Simulation summary

Ag2GeS3 (space group Cmc2_1); HSE06; E_f: -0.31 eV atom⁻¹; vs measured: formation enthalpy = -198 kJ/mol (298 K, EMF)